Calculated properties

Task: estimate the PET-OMAD-S (machine-learned potential) result for tetragonal Cu4Si [I4/m, tetragonal].
Answer: unit cell volume (10 atoms) 114.7 Å³

Q: What does DFT-r2SCAN give for trigonal MnCrTe2 [P-3m1, trigonal] (remark: doubtful: it relaxed to a cell whose proportions differ from the given one's by over 8%)?
A: The unit cell volume (Z = 1) is 97.87 Å³.

Task: estimate the rMS-RPBEl result for BaSrAl2Ga2O8 [P-3].
Answer: unit cell volume 204.2 Å³ and number of atoms in the cell 14

Task: estimate the DFT-PBE result for tetragonal ZnSrH4 [P4/mmm, tetragonal].
Answer: unit cell volume 70.14 Å³ and number of atoms in the cell 6

Task: estimate the DFT-PBEsol result for monoclinic Ti4La4SiGeO18 [Cm, monoclinic].
Answer: unit cell volume 696.3 Å³, number of formula units Z 2 and volume per atom 12.43 Å³

Q: What does HISS give for Ni2Co3Pd [P-6m2] (remark: doubtful: the run may have ended in a false, metastable or unconverged electronic or spin state)?
A: The unit cell volume is 80.37 Å³ and the number of formula units Z is 1.

Q: What does r2SCAN+rVV10 give for monoclinic Ba16GeO17 [P21/m, monoclinic]?
A: The unit cell volume is 1428 Å³ and the number of atoms in the cell is 68.

Task: estimate the CHGNet 0.3.0 (machine-learned potential) result for V6O13 [C2/m].
Answer: unit cell volume 460.9 Å³ and number of atoms in the cell 38

Q: What does DFT-r2SCAN give for tetragonal Zn2La2SbAsO2 [P4mm, tetragonal]?
A: The unit cell volume is 161.9 Å³, the number of atoms in the cell is 8 and the volume per atom is 20.24 Å³.

Task: estimate the PET-MAD-S 1.6+D3(BJ) (machine-learned potential) result for Sr2SF2 [P-3m1].
Answer: unit cell volume 102.6 Å³, number of formula units Z 1 and volume per atom 20.53 Å³

Q: What does DFT-r2SCAN give for Sc6AgGa3 [P21/m]?
A: The unit cell volume is 401.8 Å³ and the number of formula units Z is 2.

Task: estimate the r2SCAN+D4 result for rhombohedral Zn3SbI3 [R3m, rhombohedral].
Answer: unit cell volume (hexagonal axes, 21 atoms) 689.0 Å³

Task: estimate the DFT-r2SCAN result for hexagonal Nb3SbS6 [P-62m, hexagonal].
Answer: unit cell volume 205.2 Å³ and number of formula units Z 1

Task: estimate the DFT-HSE06 result for monoclinic InBiF4 [C2/c, monoclinic].
Answer: unit cell volume (24 atoms) 514.8 Å³ and volume per atom 21.45 Å³

Task: estimate the WC result for cubic AuCuY2 [Fm-3m, cubic].
Answer: unit cell volume (16 atoms) 342.3 Å³

Q: What does DFT-r2SCAN give for KCmMo2O8 [I-4]?
A: The unit cell volume is 340.8 Å³, the number of atoms in the cell is 24 and the volume per atom is 14.20 Å³.